Calculated properties

r²SCAN shifted to the HSE06 gap gives GaAsO3 (Cm, no. 8) a refractive index at 589 nm (at 30° from a) of 1.93, a refractive index at 589 nm (at 34° from c) of 1.97 and a refractive index at 589 nm (along b) of 1.97.

r²SCAN+rVV10 shifted to the HSE06 gap gives C12H12Br2CdN2 (C2/c, no. 15) a refractive index at 589 nm (at 27° from c) of 1.67, a refractive index at 589 nm (along b) of 1.91 and a refractive index at 589 nm (at 40° from a) of 2.16.

r²SCAN shifted to the HSE06 gap gives SrSmCuS3 (Pnma, no. 62) a refractive index at 589 nm (along a) of 2.61, a refractive index at 589 nm (along b) of 2.61 and a refractive index at 589 nm (along c) of 2.52.

r²SCAN shifted to the HSE06 gap predicts that BaReH9 (Cmcm, no. 63) has a refractive index at 589 nm (along a) of 1.94, a refractive index at 589 nm (along b) of 1.95 and a refractive index at 589 nm (along c) of 1.98.

r²SCAN shifted to the HSE06 gap predicts that K2BaCu(NO2)6 (Fmmm) has a refractive index at 589 nm (along a) of 1.73, a refractive index at 589 nm (along b) of 1.73 and a refractive index at 589 nm (along c) of 1.64.

r²SCAN+U shifted to the HSE06 gap gives V5W(PO4)6 (P1, no. 1) a refractive index at 589 nm (at 52° from c) of 1.81, a refractive index at 589 nm (at 55° from b) of 1.87 and a refractive index at 589 nm (at 33° from a) of 1.97.

r²SCAN+rVV10 shifted to the HSE06 gap predicts that C16H6Cu2N16 (P2_1/c, no. 14) has a refractive index at 589 nm (along b) of 1.81, a refractive index at 589 nm (at 32° from c) of 1.92 and a refractive index at 589 nm (at 54° from a) of 2.07.

r²SCAN shifted to the HSE06 gap predicts that CaZrV2O8 (I-4m2) has a refractive index at 589 nm (across c) of 2.10 and a refractive index at 589 nm (along c) of 2.31.